Simulation summary

Crystal	Space group	Theory	Remark	Result
SrPa2O6	P-31m	r²SCAN	-	unit-cell volume (Z = 1) 153.2 Å³
Sr2TeSe	P4/mmm	AM05	-	cell volume 121.4 Å³; number of formula units Z 1; volume per atom 30.35 Å³
Gd3ScO	Pm-3m	MACE-MPA-0 (machine-learned potential)	not the ground state	cell volume V 119.0 Å³; number of formula units Z 1; volume per atom 23.80 Å³
In4P3N	Cm	GGA-PBEsol	-	volume of the conventional unit cell (Z = 2) 361.9 Å³
Co2OS	P3m1	MACE-MPA-0 (machine-learned potential)	doubtful: it relaxed to a cell whose proportions differ from the given one's by over 8%	conventional cell volume (Z = 1) 59.54 Å³
MnFeZn4	P4/mmm	GGA-PBEsol	-	cell volume 76.79 Å³; number of atoms in the cell 6
Li3Y3TiS8	R-3m	r²SCAN	-	conventional cell volume (hexagonal axes, 45 atoms) 938.7 Å³
TiCu3Al2	P-3m1	r²SCAN	-	unit cell volume 80.46 Å³; number of atoms in the cell 6; volume per atom 13.41 Å³
TiPdSi2	Pmc21	r²SCAN	-	unit cell volume (Z = 2) 118.1 Å³
NaAg3I4	P-43m	r2SCAN+rVV10	-	unit cell volume (Z = 1) 291.7 Å³
Ba4MgS5	R-3m	LDA	-	conventional cell volume (hexagonal axes, Z = 3) 841.4 Å³
K2CuNbSe4	Fddd	r2SCAN+rVV10	-	cell volume V 1818 Å³; number of atoms in the cell 64